Computed values

rhombohedral Pr<sub>2</sub>Ni<sub>3</sub>Ga in R-3m was studied in GGA-PBEsol, where its crystallographic density D<sub>x</sub> equals 8.66 g/cm3, its decomposition energy (negative if stable) equals 85 meV/atom and its total DOS at the Fermi energy equals 0.93 per eV per atom.
trigonal Sr<sub>3</sub>Sc<sub>2</sub>ZrO<sub>9</sub> in P-3m1 was studied in r²SCAN, where its crystallographic density D<sub>x</sub> equals 4.627 g/cm3, its mean nearest-neighbor separation equals 2.225 angstrom, its length of lattice vector a equals 5.832 angstrom, its unit-cell edge length c equals 7.163 angstrom and its ⟨d⟩ from the Sr site to its 12 NNs equals 2.919 angstrom.
tetragonal Ti<sub>4</sub>CoIr in P4<sub>2</sub>/mmc was studied in r²SCAN, where its crystallographic density D<sub>x</sub> equals 8.27 g/cm3, its decomposition energy (negative if stable) equals 127 meV/atom, its E<sub>coh</sub> equals 5.52 eV atom⁻¹ and its total DOS at the Fermi energy equals 0.85 per eV per atom.
Within r²SCAN, triclinic CuRuO<sub>3</sub> in P-1 is found to have a crystallographic density D<sub>x</sub> of 6.46 g/cm3.
trigonal Zr<sub>2</sub>SiSe<sub>6</sub> in P-3m1 was studied in r2SCAN+rVV10, where its crystallographic density D<sub>x</sub> equals 5.12 g/cm3, its decomposition energy (negative if stable) equals 82 meV/atom and its E<sub>coh</sub> equals 4.80 eV atom⁻¹.
Within r²SCAN, LaRhPdSnSb in P4/nmm is found to have a crystallographic density D<sub>x</sub> of 8.79 g/cm3.
amorphous Co54Fe31Hf15 was studied in r²SCAN (remark: a learned potential made the glass; some cells are partly ordered), where its mass density ρ<sub>m</sub> equals 9.91 g/cm3.
Within r²SCAN, tetragonal TiNi<sub>6</sub>Si in P4/mmm is found to have a crystallographic density D<sub>x</sub> of 8.163 g/cm3, a mean nearest-neighbor separation of 2.454 angstrom, a length of lattice vector a of 3.534 angstrom, a unit-cell edge length c of 6.972 angstrom and a ⟨d⟩ from the Si site to its 12 NNs of 2.459 angstrom.
orthorhombic Ba<sub>2</sub>In<sub>2</sub>Se<sub>5</sub> in Pbca was studied in r²SCAN, where its crystallographic density D<sub>x</sub> equals 5.25 g/cm3, its decomposition energy (negative if stable) equals -4 meV/atom and its E<sub>coh</sub> equals 3.91 eV atom⁻¹.
Within r2SCAN+U, CuCo2FeO5 in Cmcm is found to have a crystallographic density D<sub>x</sub> of 5.33 g/cm3 and a decomposition energy (negative if stable) of 230 meV/atom.
monoclinic MnZn<sub>11</sub>Ga in Cm was studied in r²SCAN, where its crystallographic density D<sub>x</sub> equals 7.025 g/cm3, its mean nearest-neighbor separation equals 2.541 angstrom, its length of lattice vector a equals 9.735 angstrom, its unit-cell parameter b equals 8.389 angstrom, its unit-cell edge length c equals 6.880 angstrom and its interaxial angle β in the conventional cell equals 134.8 deg.
Within r²SCAN, rhombohedral ScInSe<sub>2</sub> in R-3m is found to have a crystallographic density D<sub>x</sub> of 5.17 g/cm3, a decomposition energy (negative if stable) of 39 meV/atom and an E<sub>coh</sub> of 4.23 eV atom⁻¹.
Within r²SCAN, monoclinic In<sub>3</sub>S<sub>4</sub> in C2/m is found to have a crystallographic density D<sub>x</sub> of 4.92 g/cm3, a decomposition energy (negative if stable) of 48 meV/atom, an E<sub>coh</sub> of 3.40 eV atom⁻¹ and a total DOS at the Fermi energy of 0.17 per eV per atom.
In2SnSe in R3m was studied in r2SCAN+rVV10, where its crystallographic density D<sub>x</sub> equals 5.35 g/cm3, its decomposition energy (negative if stable) equals 131 meV/atom, its E<sub>coh</sub> equals 3.07 eV atom⁻¹ and its total DOS at the Fermi energy equals 0.25 per eV per atom.
amorphous Fe50Co31B13C6 was studied in r²SCAN (remark: a learned potential made the glass), where its dens. equals 7.737 g/cm3, its average coordination number equals 12.08, its bond length averaged over all bonds equals 2.458 angstrom and its formation energy equals 0.075 eV atom⁻¹.
Experimentally, V2O5 (α, Pmmn) has a density of 3.4 g/cm³. orthorhombic V<sub>2</sub>O<sub>5</sub> in Pnma was studied in r2SCAN+D4, where its crystallographic density D<sub>x</sub> equals 3.44 g/cm3 and its decomposition energy (negative if stable) equals 28 meV/atom.
Within r2SCAN+rVV10, glassy Ge<sub>14</sub>Sb<sub>22</sub>Se<sub>64</sub> (at.%) (remark: a learned potential made the glass) is found to have a mass density ρ<sub>m</sub> of 4.68 g/cm3.
Within r2SCAN+rVV10, monoclinic Mg<sub>2</sub>Ti(CN<sub>2</sub>)N<sub>2</sub> in C2/m is found to have a crystallographic density D<sub>x</sub> of 3.27 g/cm3, a decomposition energy (negative if stable) of 247 meV/atom and an E<sub>coh</sub> of 5.40 eV atom⁻¹.
Within r²SCAN, hexagonal YIrB in P6<sub>3</sub>mc is found to have a crystallographic density D<sub>x</sub> of 9.76 g/cm3, a decomposition energy (negative if stable) of 96 meV/atom, an E<sub>coh</sub> of 6.55 eV atom⁻¹ and a total DOS at the Fermi energy of 0.66 per eV per atom.
Within r2SCAN+rVV10, orthorhombic Sc<sub>2</sub>TeSe<sub>2</sub> in Immm is found to have a crystallographic density D<sub>x</sub> of 4.70 g/cm3, a decomposition energy (negative if stable) of 33 meV/atom and an E<sub>coh</sub> of 5.03 eV atom⁻¹.
Within r²SCAN, cubic Sr<sub>5</sub>Ir<sub>6</sub>O<sub>18</sub> in Im-3 is found to have a crystallographic density D<sub>x</sub> of 7.77 g/cm3.
hexagonal W<sub>2</sub>TeS<sub>3</sub> in P6<sub>3</sub>/mmc was studied in r2SCAN+rVV10, where its crystallographic density D<sub>x</sub> equals 8.12 g/cm3, its decomposition energy (negative if stable) equals 27 meV/atom and its E<sub>coh</sub> equals 5.42 eV atom⁻¹.
Within r²SCAN, orthorhombic CaLaCd<sub>4</sub> in Imm2 is found to have a crystallographic density D<sub>x</sub> of 6.48 g/cm3, a decomposition energy (negative if stable) of -4 meV/atom, an E<sub>coh</sub> of 2.11 eV atom⁻¹ and a total DOS at the Fermi energy of 0.71 per eV per atom.
orthorhombic ScPdB in Cmcm was studied in r²SCAN, where its crystallographic density D<sub>x</sub> equals 6.71 g/cm3, its E<sub>coh</sub> equals 5.60 eV atom⁻¹ and its total DOS at the Fermi energy equals 0.442 per eV per atom.
Within GGA-PBEsol, hexagonal Na<sub>2</sub>NiCuAs<sub>2</sub> in P-6m2 is found to have a crystallographic density D<sub>x</sub> of 4.511 g/cm3, a mean nearest-neighbor separation of 2.563 angstrom, a length of lattice vector a of 3.941 angstrom, a unit-cell edge length c of 8.704 angstrom and a ⟨d⟩ from the Na site to its 12 NNs of 3.148 angstrom.
monoclinic NaCaTi<sub>2</sub>W<sub>2</sub>Co<sub>4</sub>GeAs<sub>5</sub> in Pm was studied in r²SCAN, where its crystallographic density D<sub>x</sub> equals 7.32 g/cm3, its E<sub>coh</sub> equals 4.58 eV atom⁻¹ and its total DOS at the Fermi energy equals 0.30 per eV per atom.
Within r²SCAN, orthorhombic InGa<sub>3</sub>AsSb<sub>3</sub> in Pmm2 is found to have a crystallographic density D<sub>x</sub> of 5.509 g/cm3, a mean nearest-neighbor separation of 2.626 angstrom, a length of lattice vector a of 4.330 angstrom, a unit-cell parameter b of 4.331 angstrom, a unit-cell edge length c of 12.28 angstrom and a ⟨d⟩ from the Ga site to its 4 NNs of 2.614 angstrom.
Zr4SiCN4 in R3m was studied in r²SCAN, where its crystallographic density D<sub>x</sub> equals 6.49 g/cm3, its decomposition energy (negative if stable) equals 48 meV/atom, its E<sub>coh</sub> equals 7.00 eV atom⁻¹ and its total DOS at the Fermi energy equals 0.10 per eV per atom.
Zr5In2C3 in R-3m was studied in r²SCAN, where its crystallographic density D<sub>x</sub> equals 6.90 g/cm3, its decomposition energy (negative if stable) equals 0 meV/atom, its E<sub>coh</sub> equals 6.48 eV atom⁻¹ and its total DOS at the Fermi energy equals 0.24 per eV per atom.
Within GGA-PBEsol, cubic CoMn<sub>7</sub> in Fm-3m is found to have a crystallographic density D<sub>x</sub> of 8.949 g/cm3, a mean nearest-neighbor separation of 2.441 angstrom, a length of lattice vector a of 6.905 angstrom and a ⟨d⟩ from the Mn site to its 12 NNs of 2.441 angstrom.
tetragonal BaSrZr<sub>2</sub>O<sub>6</sub> in I-42m was studied in r²SCAN, where its crystallographic density D<sub>x</sub> equals 5.81 g/cm3, its decomposition energy (negative if stable) equals 14 meV/atom and its E<sub>coh</sub> equals 6.81 eV atom⁻¹.
Experiment gives CaLu2Te4 (rhombohedral) a density of 6.42 g/cm³. Within r2SCAN+rVV10, monoclinic CaLu<sub>2</sub>Te<sub>4</sub> in P2/m is found to have a crystallographic density D<sub>x</sub> of 6.49 g/cm3, a decomposition energy (negative if stable) of 12 meV/atom and an E<sub>coh</sub> of 4.70 eV atom⁻¹.